Simulation summary

Within WC, Ge6Si5C5 (Cm) is found to have a N(E) within ~0.4 eV of EF of 0.230 states/eV per atom.

A neutral vacancy on the Cs sublattice (v(Cs)) in VNaCs2I6 (No. 164) (30-site supercell) was studied in optPBE-vdW, where its N(E) within ~0.4 eV of EF equals 0.490 states/eV per atom, its spin polarization near the Fermi level equals 84.89 %, its total spin moment per cell equals 5.001 μ_B and its maximum site-projected spin moment equals 1.730 μ_B.

A neutral vacancy on the Sc sublattice (VSc) in AgMnSc2C (No. 123) (30-site supercell) was studied in GGA-PBEsol (remark: not the ground state; doubtful: the cells may be in different spin or electronic states, so their differences needn't come from the stated change), where its N(E) within ~0.4 eV of EF equals 0.749 states/eV per atom, its spin polarization near the Fermi level equals -9.24 %, its total spin moment per cell equals 3.88 μ_B and its maximum site-projected spin moment equals 2.117 μ_B.

Within r²SCAN, Y2ZnAuAl4 (Pm) is found to have a N(E) within ~0.4 eV of EF of 0.398 states/eV per atom.